DFT results

## TiNbCu6 in P4/mmm
PBEsol results
volume of the unit cell: 101.5 Å³
number of formula units Z: 1